Ti2Ta4C3As3 (C2/c) was studied in r2SCAN, where its states at the Fermi level per eV per atom of its element (Ti 3d) equals 0.45, its states at the Fermi level per eV per atom of its element (Ta 5d) equals 0.32, its states at the Fermi level per eV per atom of its element (C 2p) equals 0.045, its states at the Fermi level per eV per atom of its element (As 4s) equals 0.009 and its states at the Fermi level per eV per atom of its element (As 4p) equals 0.075.
ZrFeNiSi2 (I-4m2, #119) was studied in r2SCAN, where its states at the Fermi level per eV per atom of its element (Zr 4d) equals 0.68, its states at the Fermi level per eV per atom of its element (Fe 3d) equals 0.73, its states at the Fermi level per eV per atom of its element (Ni 3d) equals 0.39 and its states at the Fermi level per eV per atom of its element (Si 3p) equals 0.14.
Within r2SCAN, CoNiRh (Imm2, #44) is found to have a states at the Fermi level per eV per atom of its element (Co 3d) of 0.97, a states at the Fermi level per eV per atom of its element (Ni 3d) of 1.03 and a states at the Fermi level per eV per atom of its element (Rh 4d) of 0.66.
BaCaAu (P2_1/c, #14) was studied in r2SCAN, where its states at the Fermi level per eV per atom of its element (Ba 5d) equals 0.96, its states at the Fermi level per eV per atom of its element (Ca 3d) equals 0.46 and its states at the Fermi level per eV per atom of its element (Au 5d) equals 0.028.